With DFT (r2SCAN), we obtain for Ru2Ba3O10 [P-1] a magnetic moment per formula unit of 0.00 μB. With r2SCAN+rVV10, we obtain for MnLiI4 [P2_1/c] a magnetic moment per formula unit of 0.00 μB. With DFT (r2SCAN), we obtain for Ni4Co2FeMn [Pmm2] (remark: another spin order may be lower) a net magnetic moment of 12.79 μB/formula unit. With DFT (r2SCAN), we obtain for SrCu9Al4 [R3c] a M_tot per f.u. of 0.00 μB. With DFT (r2SCAN), we obtain for PdSc3 [Cmcm] a magnetic moment of 1.54 μB/formula unit. With r2SCAN+U, we obtain for CrIrO4 [Cmmm] a magnetic moment of 1.60 μB/formula unit. Calculations on Ga7Ni8Co8Zr6 [Fm-3m] with DFT (PBE) yield a total magnetic moment of 0.00 μB/formula unit. With DFT (r2SCAN), we obtain for Pb2CoZnCu4Se8 [Amm2] (remark: another spin order may be lower) a total spin moment of 2.18 μB/formula unit. With DFT (PBEsol), we obtain for GaInCr8 [P4/m] a net moment of 0.01 μB/formula unit. Calculations on Mo4AlLiO8 [F-43m] with r2SCAN+U yield a total spin moment of 0.00 μB/formula unit. With r2SCANh, we obtain for SnIn7Ni4O16 [P2/m] (remark: the magnetic order is undecided) a net magnetic moment of 0.00 μB per formula unit. Calculations on CsMnF5 [Pmc21] with DFT (r2SCAN) (remark: another spin order may be lower) yield a magnetic moment per formula unit of 3.00 μB. With DFT (r2SCAN), we obtain for Au5Cu2Ni [P4/mmm] a magnetic moment of 0.00 μB per formula unit. Calculations on ZnTa4 [P2_1/m] with DFT (r2SCAN) yield a total magnetic moment per formula unit of 0.00 μB. With DFT (r2SCAN), we obtain for Ru2SrRb2O7 [I4/mmm] a magnetic moment per formula unit of 0.00 μB. With DFT (r2SCAN), we obtain for V2NiGe [P4/mmm] a magnetic moment of 0.00 μB per formula unit. Calculations on LaCo2Al2B [P4/mmm] with DFT (PBEsol) yield a net moment per formula unit of 1.09 μB. With r2SCAN+rVV10, we obtain for CsGaSb4Si2Se12 [P-42c] a magnetic moment of 0.00 μB per formula unit. With HSE12, we obtain for VAu5As [P4/mmm] (remark: not the ground state; doubtful: the cell isn't fully relaxed) a total magnetic moment per formula unit of 3.33 μB. With r2SCAN+U, we obtain for MnFeIn4O8 [F-43m] (remark: the magnetic order is undecided) a net magnetic moment of 1.00 μB per formula unit. Calculations on perovskite ZrLaO2N with r2SCAN+rVV10 yield a magnetic moment per formula unit of 0.00 μB. With r2SCAN+rVV10, we obtain for Cd2SbN3 [Cmc21] a magnetic moment of 0.00 μB/formula unit. With DFT (r2SCAN), we obtain for CrSi15C8N32 [P1] (remark: the magnetic order is undecided) a magnetic moment of 2.00 μB per formula unit. With r2SCAN+rVV10, we obtain for CaInBr3 [Cmcm] a magnetic moment of 0.00 μB/formula unit.